First-principles data

According to optB88-vdW, hexagonal Mn$_2$Ge in P6$_3$/mmc (no spin) has a volume of 12.0 Å³ per atom.